At the HSEsol level, AlTi2TaB [P4/mmm, tetragonal] shows a unit cell volume of 75.85 Å³ and a number of formula units Z of 1.

At the MACE-MPA-0 (machine-learned potential) level, TiMoAl2 [Pmmm] shows a unit cell volume of 62.00 Å³ and a number of formula units Z of 1.

According to r²SCAN, Ag6Si2O7 (silver pyrosilicate) [P2/c, monoclinic] has a unit cell volume (Z = 2) of 402.7 Å³.

At the SevenNet-l3i5 (machine-learned potential) level, NiPt2Ir2 [C2/m, monoclinic] shows a unit cell volume of 288.3 Å³ and a number of atoms in the cell of 20.

According to MACE-MPA-0 (machine-learned potential), CuGeF6 [P-1] has a unit cell volume of 103.9 Å³ and a number of atoms in the cell of 8.

According to GGA-PBEsol, TeO2 [C2] has a unit cell volume (Z = 4) of 181.6 Å³.

At the r²SCAN level, TaNi5Zn2 [P4/mmm] shows a unit cell volume of 94.56 Å³, a number of formula units Z of 1 and a volume per atom of 11.82 Å³.

According to GFN1-xTB (tight binding), ordered GaP0.5As0.5 [Ima2, orthorhombic] has a unit cell volume (32 atoms) of 741.4 Å³.

At the r²SCAN+U level, FeCs3F5 [C2/c, monoclinic] shows a unit cell volume (36 atoms) of 826.2 Å³ and a volume per atom of 22.95 Å³.

At the r²SCAN+U level, CuV2O6 [P-1] shows a unit cell volume of 110.5 Å³, a number of formula units Z of 1 and a volume per atom of 12.28 Å³.

At the r²SCAN level, Sr2MnTcO6 [I4/m] shows a unit cell volume (Z = 2) of 232.6 Å³.

At the r²SCAN level, SnAuPd [I4mm, tetragonal] shows a unit cell volume (Z = 2) of 109.6 Å³.

At the MACE-MPA-0 (machine-learned potential) level, Fe4Sb5O13 [P-1, triclinic] (remark: not the ground state) shows a unit cell volume (44 atoms) of 687.3 Å³.

According to vdW-DF-cx, PtP2O2 [R-3m, rhombohedral] has a unit cell volume (hexagonal axes, Z = 3) of 229.5 Å³.

According to PET-OMat-S (machine-learned potential), FePt2Ni [Pmmm] has a unit cell volume (Z = 1) of 52.65 Å³ and a volume per atom of 13.16 Å³.

At the GGA-PBEsol level, SnNi [P63/mmc, hexagonal] shows a unit cell volume (4 atoms) of 67.01 Å³ and a volume per atom of 16.75 Å³.